Calculated properties

| compound | symmetry | case | theory | remark | result |
|---|---|---|---|---|---|
| rhombohedral Sr₃V₂O₈ | R3̄m, no. 166 | hole transport | HSE06 + spin-orbit coupling | - | peak relaxation-time-normalized power factor at 300 K 27 ×10¹⁰ W/(m K² s); peak relaxation-time-normalized power factor at 600 K 40 ×10¹⁰ W/(m K² s); peak relaxation-time-normalized power factor at 900 K 41 ×10¹⁰ W/(m K² s) |
| monoclinic Co₂Fe₃ | C2/m, no. 12 | - | MACE-MPA-0 (machine-learned potential) | - | lowest optical-branch frequency at the BZ center (negative for an imaginary mode) 134.3 cm^-1 |
| cubic Sc2O3 | Ia-3 | Sc vacancy, site 8a at 0 0 0 | r²SCAN with HSE06 band edges | - | ZPL of the conduction-band-to-defect transition (initial charge state -2) 3.99 eV; lattice reorganization energy λ (e⁻ capture, initial q = -2) 1.13 eV; average phonon energy for electron capture in charge state -2 61 meV; lower-bound estimate of the Huang–Rhys parameter S for electron trapping in charge state -2 18.5; classical electron capture barrier for charge state -2 1.81 eV; luminescence band maximum for radiative capture of an electron by the defect with charge -2 2.86 eV |
| triclinic KTlCuBr₄ | P1̄, no. 2 | - | r²SCAN+U+rVV10 | - | energy above the ground-state hull 35 meV/atom; calculated density 4.86 g cm⁻³; E_form (SOC) -0.974 eV per atom |
| ScB₂/6H-SiC(0001̄) contact | - | - | r2SCAN | - | γ_int 0.77 J/m2 |
| Mg2ZrS2O2 | Cm | - | r²SCAN+D3(BJ)-ATM | - | average high-frequency dielectric constant 4.475; polarization-averaged long-wavelength refractive index 2.115 |
| rhombohedral Ba₂PCl(0001) on a hexagonal BaAgSb(112̄0) substrate, lattice match 2 | - | - | r²SCAN+rVV10 | - | interfacial work of separation 0.654 J/m2; shortest interatomic distance across the interface 2.79 angstrom; interface dipole (ID) -0.352 eV |
| non-crystalline Ge₃Te₄Se₃ | - | - | r²SCAN+rVV10 | a learned potential made the glass | harmonic phonon specific heat at 100 K 0.191 kJ/(kg K); harmonic phonon specific heat at 150 K 0.221 kJ/(kg K); harmonic phonon specific heat at 200 K 0.236 kJ/(kg K); harmonic phonon specific heat at 250 K 0.243 kJ/(kg K); harmonic phonon specific heat at 300 K 0.248 kJ/(kg K); harmonic phonon specific heat at 400 K 0.252 kJ/(kg K) |